Task: estimate the DFT-PBE result for WTiO4 [Cmmm, orthorhombic].
Answer: unit cell volume (12 atoms) 131.9 Å³ and volume per atom 10.99 Å³

Q: What does DFT (LDA) give for NiAs-type titanium monoarsenide?
A: The unit cell volume (4 atoms) is 66.56 Å³.